sodalite-type Ca4Al6O13, n-type conduction | r2SCAN+SOC | thermopower S with 1e+18 carriers/cm³ at 600 K -489 uV/K | thermopower S with 1e+19 carriers/cm³ at 600 K -293 uV/K | thermopower S with 1e+20 carriers/cm³ at 600 K -120 uV/K
rhombohedral Ag2HfWO6 (R3) | DFT-PBEsol (remark: doubtful: two programs disagree under PBEsol) | energy at which optical absorption first reaches 10 per micrometre 2.358 eV | reflectivity R(λ = 589 nm) 26.66 % | index of refraction n for 589 nm light 3.134 | extinction coefficient at 193 nm 1.086
rhombohedral TlBe2(BO3)F2 (R32), (01-12) slab, top layer F, then Be, from the bulk band edges | DFT-HSE06 | conduction band minimum below the vacuum level 1.2 eV
monoclinic Al2TiO5 (Cc), temperature: 300 | Boltzmann equation in the hybrid HSE06 | average κ_L at room temperature (HSE06, BTE) 11.10 W/m·K | smallest principal value of the lattice thermal conductivity tensor at room temperature (HSE06) 10.5 W/m·K | lattice thermal conductivity anisotropy ratio κ_max/κ_min at room temperature (BTE, HSE06) 1.10 | HSE06 mean relative line width of the phonon modes at room temperature from the Peierls-Boltzmann equation 1.23 % | ratio of coherences' conductivity κ_C to total lattice thermal conductivity at room temperature (Boltzmann equation, HSE06) 5.78 %; vs experiment: Al2TiO5 (orthorhombic, Cmcm): thermal conductivity = 2 W/(m K) (ceramic, 293 K)
tetragonal Ti2Ru5AlB2 (P4/mbm) | DFT-r2SCAN | 400–700 nm absorption cross section per volume of a sphere in water in the small-particle limit 8.5 μm²/μm³ | 700–1350 nm absorption cross section per volume of a sphere in water in the small-particle limit 5.2 μm²/μm³
cubic AgS2 (Pa-3) | DFT-r2SCAN | shear modulus G 21.2 GPa | Young's modulus E 57.4 GPa | Poisson ratio 0.35 | crystal density 4.80 g/cm³ | hydrostatic bulk modulus 64.9 GPa | universal elastic anisotropy (A_U) 0.00
orthorhombic CoPdPt (Cmcm) | DFT-r2SCAN | real dielectric function ε_1(633 nm) -15 | imaginary part of the dielectric function at 633 nm 28
rhombohedral Ca2YBiO6 (R3) | DFT-r2SCAN (remark: signs depend on the cell's orientation) | ionic contribution to the electro-optic coefficient r33 1.34 pm/V | ionic contribution to the electro-optic coefficient r22 -0.74 pm/V | ionic contribution to the electro-optic coefficient r13 -1.46 pm/V | ionic contribution to the electro-optic coefficient r51 -0.40 pm/V | ionic contribution to the electro-optic coefficient r11 0.02 pm/V | ionic contribution to the electro-optic coefficient r41 0.23 pm/V
hexagonal LiPrGe (P-62m), holes in the valence band | DFT-HSE06 | thermopower S with 1e+20 carriers/cm³ at room temperature 67 uV/K | thermopower S with 1e+21 carriers/cm³ at room temperature 63 uV/K
rhombohedral ScAl2CON (R-3m), holes in the valence band | HSE06+SOC | thermopower S with 1e+18 carriers/cm³ at 600 K 578 uV/K | thermopower S with 1e+19 carriers/cm³ at 600 K 380 uV/K | thermopower S with 1e+20 carriers/cm³ at 600 K 182 uV/K | thermopower S with 1e+21 carriers/cm³ at 600 K 30 uV/K
TiVN2 (P2/c) | DFT-r2SCAN | crystal density 5.66 g/cm³ | decomposition energy (negative if stable) 31 meV per atom | cohesive energy E_c 6.35 eV/atom | electronic DOS g(E_F) 0.17 per eV per atom
monoclinic CuNCO (P21/m), biaxial ε_∥ = -1.5%, (001) plane | G0W0+BSE | binding energy of the first direct exciton 1.159 eV | optical gap (lowest bright exciton) 4.040 eV | BSE refractive index at 589 nm 1.971
monoclinic CuVTe2 (P21/m) | DFT-r2SCAN | copper 3d occupation number per atom 9.8 | mean energy of the filled copper 3d states measured from the Fermi level -3.01 eV | vanadium 3d occupation number per atom 3.8 | mean energy of the filled vanadium 3d states measured from the Fermi level -1.83 eV | tellurium 5s occupation number per atom 1.8 | mean energy of the filled tellurium 5s states measured from the Fermi level -11.79 eV
AgMoO2(PO4) (P21/c) | r2SCAN shifted to the HSE06 gap | 589 nm refractive index along an indicatrix axis inclined at 4° to a 2.05 | real part of the refractive index for E ∥ b at 589 nm 2.16 | refractive index at 589 nm nearly normal to the ab plane 2.27
rhombohedral SrNi2(AsO4)2 (R-3) | r2SCAN+U | shear modulus G 46 GPa | Young's modulus E 113 GPa
cubic perovskite CsCdBr3 (Pm-3m) | r2SCAN+rVV10 | shear modulus G 15.6 GPa | Young's modulus E 40.2 GPa | Poisson ratio 0.29 | crystal density 4.86 g/cm³ | hydrostatic bulk modulus 32.0 GPa | universal elastic anisotropy (A_U) 0.22; vs experiment: CsCdBr3 (hexagonal, P63/mmc): shear modulus = 4.5 GPa (G44 = G55 component), density = 4.77 g/cm³